With GGA-PBE, we obtain for ScInAlN₃ (Cc) a cell volume V (24 atoms) of 323.7 Å³.
With DFT-LDA, we obtain for AlAs (Pa3̄) a volume of the unit cell of 327.2 Å³, a number of formula units Z of 8 and a volume per atom of 20.45 Å³.
Calculations on Hf₂ZrP (Cmcm) with r²SCAN yield a unit cell volume (Z = 4) of 310.2 Å³.
With r²SCAN+D3(BJ)-ATM, we obtain for Ag₅Te₂Se (C2/c) a unit cell volume of 815.1 Å³ and a number of formula units Z of 4.
Calculations on InGeP (P3m1) with SG4 yield a cell volume (Z = 2) of 146.6 Å³ and a volume per atom of 24.44 Å³.
With GGA-PBE, we obtain for W₆C₅ (C2/m) a unit cell volume of 242.6 Å³ and a number of atoms in the cell of 22.
Calculations on C10H10O6 (C2/c) with r²SCAN+rVV10 yield a conventional cell volume of 899.6 Å³ and a number of atoms in the cell of 104.
Calculations on CdZnSi₂P₄ (I4̄) with HSE yield a volume of the unit cell of 322.4 Å³, a number of atoms in the cell of 16 and a volume per atom of 20.15 Å³.
With r²SCAN, we obtain for LaMg₂P₂ (P3̄m1) a unit cell volume of 111.2 Å³, a number of formula units Z of 1 and a volume per atom of 22.25 Å³.
With r²SCAN, we obtain for W₄As₃S₈ (P3̄) a unit cell volume (30 atoms) of 650.4 Å³.
Calculations on hcp Zn (P6₃/mmc) with PET-OMat-S (machine-learned potential) yield a unit cell volume of 30.13 Å³ and a number of atoms in the cell of 2.
Calculations on YMnO₄ (I4₁/amd) with r²SCAN+U yield a unit cell volume (Z = 4) of 313.7 Å³ and a volume per atom of 13.07 Å³.
Calculations on In3Al4P4Sb3 (R3m) with HSE yield a cell volume V (hexagonal axes, Z = 3) of 1098 Å³ and a volume per atom of 26.15 Å³.
With GGA-PBEsol, we obtain for RbGaO₂ (I4₁/amd) a cell volume of 291.1 Å³ and a number of formula units Z of 4.
With PBE+D3(BJ), we obtain for SnPtS₄ (P2/m) a unit-cell volume (6 atoms) of 120.2 Å³ and a volume per atom of 20.03 Å³.
Calculations on GaTiO₃ (C2/m) with r²SCAN+U yield a unit-cell volume of 225.4 Å³, a number of formula units Z of 4 and a volume per atom of 11.27 Å³.